[GAM] CrFe4Rh [F-43m]: total spin moment per formula unit = 15.38 μB